First-principles data

Calculations on trigonal ScMnLiCl₆ (P3̄1c, No. 163) with r2SCAN+U yield an electron density of states mass of 6.6 m_e, an effective density of conduction states at 300 K of 4.2e+20 per cm³, a distance to the next conduction band of its spin of 0.01 eV, a hole mass of 6.7 m_e, a hole density of states mass of 9.9 m_e and an effective density of valence states at 300 K of 7.8e+20 per cm³.

Calculations on orthorhombic Al₂CoDy (Cmcm, No. 63) with PBEsol+DMFT yield a largest lasting moment of a d shell in the paramagnet of 0.092 μB, a largest instantaneous moment of a d shell of 1.357 μB and a mass enhancement of the quasiparticles of 1.140.

Calculations on Pa2Np2S7 (Cm) with r²SCAN yield an energy above hull of 22 meV/atom, a cohesive energy of 5.86 eV/atom, a density of 7.93 g/cm³ and a formation energy with spin-orbit coupling of -2.000 eV/atom.

Calculations on trigonal SnMgCaF₆ (P312, No. 149) with r²SCAN yield a bulk modulus of 64 GPa.